DFT results

Calculations on the Hg0.3125Mg0.6875Se0.75Te0.25/HgxCd1−xSe (x = 0.125) heterojunction, (001) orientation, at the in-plane lattice constant of CdSe with HSE06+SOC yield a barrier height for electrons going from Hg0.3125Mg0.6875Se0.75Te0.25 to Hg0.125Cd0.875Se of -0.517 eV, a barrier height for holes going from Hg0.3125Mg0.6875Se0.75Te0.25 to Hg0.125Cd0.875Se of 0.057 eV, a calculated bandgap of Hg0.3125Mg0.6875Se0.75Te0.25 of 1.600 eV and a calculated bandgap of Hg0.125Cd0.875Se of 1.140 eV.
Calculations on C6O3N6 (space group P63/m) with r2SCAN+D4 yield a formation enthalpy of -0.18 eV per atom.
With r2SCAN with HSE06 band edges, we obtain for a N vacancy defect (VN) in Y2ScN3 (space group P-3m1) (2d position, fractional coordinates 1/3, 2/3, 0.85, growth conditions that best promote this defect) (remark: further charges may be stable; Its formation energy is below zero at every Fermi level, so either the crystal takes up this defect in bulk, or a competing phase that would limit it isn't listed) a defect formation energy of the +3 charge state for E_F at the valence band edge of -3.03 eV and a defect formation energy of the +2 charge state for E_F at the valence band edge of -2.75 eV.
With HSE06, we obtain for a GaMo4Te4Se4(311) slab (space group F-43m) (top layer Mo, then 2 Se and Mo, from the bulk band edges) an E_vac − E_CBM of 3.47 eV.
Calculations on IrSi on InAlAs2(001) with r2SCAN with HSE06 band edges (remark: this method failed a lab check: a barrier's change between two contacts on one III–V crystal; this method failed a lab check: a barrier's change between two nitrides or other such compounds on Si or Ge) yield an electron injection barrier of 0.52 eV and a hole injection barrier of 0.84 eV.
With r²SCAN, we obtain for Fe5IrAl6 (space group Cmmm) a ρλ product along the least favorable axis of 33.9 ×10⁻¹⁶ Ω m².
With r2SCAN+rVV10 with HSE06 band edges, we obtain for the 2D heterostructure In2Se3-oct/ZrSe3 (remark: unreliable, as it has next to no gap) a barrier height for electrons going from ZrSe3 to In2Se3-oct of -0.559 eV.
Calculations on interstitial Pt (Pt_{i}) in rock-salt MgO with r2SCAN with HSE06 band edges (remark: further charges may be stable) yield a (4+/2+) level relative to the valence band maximum of 0.65 eV, a (4+/2+) level's depth below the conduction band minimum of 5.89 eV, a (2+/+) level relative to the valence band maximum of 2.45 eV, a (2+/+) level's depth below the conduction band minimum of 4.09 eV, a (+/0) level relative to the valence band maximum of 2.79 eV and a (+/0) level's depth below the conduction band minimum of 3.76 eV.
With HSE06, we obtain for SrY2O4 (space group Cmcm) an ion-clamped dielectric constant of 3.64, a refractive index of 1.91, an optical birefringence of 0.065, a sub-gap reflectivity R of 0.097 and an α_el of 11.6 Å³ per formula unit.
Calculations on Fe6Ga (space group R-3m) with Meep, on r2SCAN+rVV10 yield a 365 nm extinction ratio as a wire-grid polarizer of 31.4 dB and a wire-grid transmittance T at λ = 365 nm of 66 %.
With r2SCAN+rVV10, we obtain for Ba6BiSb2P (space group P21/c) a mean Bader atomic volume of barium of 34.7 Å^3, a mean Bader atomic volume of bismuth of 63.9 Å^3, a mean Bader atomic volume of antimony of 68.0 Å^3 and a mean Bader atomic volume of phosphorus of 45.5 Å^3.
With r2SCAN+rVV10, we obtain for an InGeS3(0001) slab (space group P-31m) (top layer 3 S, then Ge, from the bulk band edges) a surface ionization energy of 6.35 eV.
With r²SCAN, we obtain for Mg3Au2 (space group I4/mmm) a plasma energy of 7.68 eV, a root mean square (RMS) electron velocity on the Fermi surface of 12.4 ×10⁵ m/s, a bulk resistivity × electron mean free path of 10.8 ×10⁻¹⁶ Ω m², an ω_p,min of 7.44 eV, a maximum Drude plasma frequency of 7.80 eV and a ρ × λ (best axis) of 10.5 ×10⁻¹⁶ Ω m².
With r²SCAN, we obtain for Mg2Ir2Zn3 (space group C2/m) a plasma energy of 4.91 eV, a root mean square (RMS) electron velocity on the Fermi surface of 7.50 ×10⁵ m/s, a bulk resistivity × electron mean free path of 16.3 ×10⁻¹⁶ Ω m², an ω_p,min of 3.91 eV, a maximum Drude plasma frequency of 5.98 eV and a ρ × λ (best axis) of 11.5 ×10⁻¹⁶ Ω m².
Calculations on MgAs2O6 (space group P63/mcm) (at 300 K) with r²SCAN yield a lattice thermal conductivity along the a axis within a single 100 nm grain of 12 W/m·K, a κ_L ∥ b (within one 100 nm grain) of 12 W/m·K and a κ_L ∥ c (within one 100 nm grain) of 6.8 W/m·K.
Calculations on Ho2Pd2Pb (space group P4/mbm) with r²SCAN yield a ħω_p (intraband, unscreened) of 4.41 eV, an unscreened plasma energy (minimum over polarisation directions) of 3.70 eV, a lowest plasmon energy ħω_pl of 13.21 eV, a −ε_1/ε_2 at 633 nm of 0.01, a percentage of solar radiation absorbed by an opaque slab of 41 % and a daylight transmittance of a 10 nm film of 26 %.
With r2SCAN+U+rVV10, we obtain for Na2LiVBr6 (space group R3) a V 3d orbital occupancy per atom of 3.4, a normalized first moment of the occupied V 3d projected density of states about the VBM of -1.63 eV, a Br 4p orbital occupancy per atom of 5.6 and a normalized first moment of the occupied Br 4p projected density of states about the VBM of -1.70 eV.
Calculations on Cu3GeO2(PO4)2 (space group P21/m) with r²SCAN yield a mean Bader charge on copper atoms of 1.30 e, a mean Bader charge on germanium atoms of 2.52 e, a mean Bader charge on phosphorus atoms of 3.88 e and a mean Bader charge on oxygen atoms of -1.42 e.
With r2SCAN and r2SCAN+rVV10, we obtain for BiGaAl2S6 (space group C2/c) a static ε_r of 13.2.
Calculations on K2Fe2NpO6 (space group Cm) with r2SCAN+U yield a modulus of the Fe atomic spin moment with SO coupling of 3.46 μB and a modulus of the Np atomic spin moment with SO coupling of 0.99 μB.
With r2SCAN+rVV10 with HSE06 band edges, we obtain for interstitial Bi (Bi_{i}) in Y3Au3Bi4 (space group I-43d) (remark: further charges may be stable) a 0–0 transition energy for hole capture starting from charge state +2 of 0.44 eV, a Franck–Condon relaxation energy on hole trapping by the +2 charge state of 0.09 eV, a mean energy of the phonons coupled to hole capture by a centre of charge +2 of 10 meV, a lower-bound estimate of the Huang–Rhys parameter S for hole trapping in charge state +2 of 9.6, a classical NMP hole-capture barrier (initial charge state +2) of 0.32 eV and a luminescence peak if a centre of charge +2 captures a hole radiatively of 0.34 eV.
With r2SCAN+rVV10, we obtain for Tl3LaBr6 (space group P21/c) a mean Bader atomic volume of thallium of 32.3 Å^3, a mean Bader atomic volume of lanthanum of 21.6 Å^3 and a mean Bader atomic volume of bromine of 40.1 Å^3.
Calculations on GdNi2Ga (space group Pnma) (double counting: fixed, bands: pbesol, kelvin: 600) with PBEsol+DMFT at 600 K with a fixed double counting, paramagnetic yield a DMFT spectral gap in the paramagnetic state of 0.0 eV, a m*/m_band (DMFT) of 1.18, a DMFT Sommerfeld coefficient per mole of formula units of 7.4 mJ/(mol K²), a DMFT long-time local moment along one axis in the paramagnetic state, maximum over sites of 0.04 μB and a largest instantaneous local magnetic moment along one axis from DMFT of 0.99 μB.
With r²SCAN, we obtain for CaTi(BO3)2 (space group R-3) a κ_L along a at 300 K (BTE, r2SCAN) of 10.31 W/m·K, a lattice thermal conductivity along the b axis at 300 K (BTE, r2SCAN) of 10.31 W/m·K, a r2SCAN BTE lattice thermal conductivity along c at 300 K of 6.15 W/m·K, a cutoff MFP giving half of the total lattice thermal conductivity at 300 K by the BTE with the r2SCAN meta-GGA of 22.5 nm, an isotopically pure average lattice thermal conductivity at 300 K (r2SCAN, BTE) of 9.05 W/m·K and a four-phonon scattering fraction for heat-carrying modes at 300 K from the Boltzmann transport equation with r2SCAN of 5.0 %.